Calculations on La7ZnCl12 (R-3) with r2SCAN+rVV10 yield a distance to the next valence band of its spin of 0.03 eV. Calculations on NbF4 (I4/mmm) with r2SCAN+rVV10 yield a vibrational free energy (50 K) of 53 meV/atom, a vibrational free energy (100 K) of 50 meV/atom, a vibrational free energy (200 K) of 36 meV/atom, a vibrational free energy (298 K) of 14 meV/atom, a vibrational free energy (600 K) of -94 meV/atom and a vibrational free energy (1000 K) of -294 meV/atom. With PBEsol, we obtain for Cd2BiSbO6 (R-3, rhombohedral) a lowest optical phonon at the zone centre (negative if imaginary) of 71.61 cm⁻¹, a mean electronic relative permittivity of 5.741, a long-wavelength refractive index (mean over directions) of 2.396 and a birefringence (extraordinary less ordinary index) of -0.158. Calculations on the MoPt5Cu4(110) surface (P4/mmm, tetragonal) (film 7.8 angstroms in thickness) with HSEsol yield a density of states within about 0.2 eV of the Fermi level of 0.401 states/eV per atom. Calculations on BaSr11Co6Si12O42 (P1) with r2SCAN+U yield a theoretical band gap with spin-orbit coupling of 3.70 eV. Calculations on CaMo2O4 (Pnma, orthorhombic) with r2SCAN+U yield an energy of formation of -2.39 eV per atom. With r2SCAN+D3(BJ), we obtain for NbS3-I (P-1, triclinic) ((001) in-plane biaxial strain of +1.6%) a volume of 19.4 Å³ per atom. With BLYP, we obtain for YAlF6 (Fm-3m, cubic) ((001) in-plane biaxial strain of -1.5%) a lowest optical phonon at the zone centre (negative if imaginary) of -62.89 cm⁻¹, a mean electronic relative permittivity of 1.938, a long-wavelength refractive index (mean over directions) of 1.392 and a birefringence (extraordinary less ordinary index) of 0.003. With r2SCAN+U+rVV10, we obtain for KCoI3 (P63/mmc, hexagonal) an electron mass (in the ab plane) of 14 m_e and an electron mass (along c) of 7.9 m_e. With r2SCAN, we obtain for Mn6Co5Ge (Cmmm, orthorhombic) a net moment of 2.21 μB per atom. With HSE06, we obtain for InTaO4 (C2/m) a theoretical band gap of 5.19 eV. With r2SCAN with HSE06 band edges, we obtain for Se on O's site in HfO2 (Pca21) (site 4a at 0.13 0.43 0.36) (remark: further charges may be stable) an emission width at 300 K (electron capture at charge +2) of 0.96 eV.